{"compound": "ThSi (thorium monosilicide)", "space_group": "Pnma, no. 62", "system": "(211) facet", "method": "r2SCAN+rVV10", "work function [eV]": 3.2}
{"compound": "(100) La₂NiGa surface", "space_group": "P2₁/m, no. 11", "system": "no spin", "method": "r2SCAN+rVV10", "work function [eV]": 2.9}
{"compound": "(100) HfTiTa₂Ge₂ surface", "space_group": "I4mm, no. 107", "system": "7.6 Å film", "method": "DFT-r2SCAN", "work function [eV]": 4.2}
{"compound": "DyPd2Si2", "space_group": "I4/mmm", "system": "(101) surface, ending in half a plane of Dy over Pd", "method": "DFT-r2SCAN", "work function [eV]": 3.5}